compound; symmetry; theory; result
Rh5Te8; P-3m1; DFT (r2SCAN); "unit cell volume 306.7 Å³; number of formula units Z 1"
B5N3P2; Imm2; PET-MAD-S 1.6 (machine-learned potential); "unit-cell volume 160.0 Å³; number of atoms in the cell 20"
monoclinic Gd3Si2O6Cl5; C2/m; DFT (r2SCAN); volume of the unit cell (Z = 4) 1279 Å³
monoclinic CaLaCuGaO5; Cm; DFT (r2SCAN); volume of the conventional unit cell (36 atoms) 468.7 Å³
orthorhombic La3ThO6I; Cmcm; DFT (r2SCAN); unit cell volume (Z = 12) 2769 Å³
tetragonal Na3Fe4Sb4; I4mm; DFT (r2SCAN); "conventional cell volume 526.7 Å³; number of formula units Z 2"
monoclinic BiSbO4 (bismuth antimonate); P21/c; SevenNet-0 (machine-learned potential); "unit cell volume 367.0 Å³; number of formula units Z 4; volume per atom 15.29 Å³"
hexagonal Ti2RhPtAl2; P-6m2; DFT-PBEsol; cell volume (Z = 1) 88.03 Å³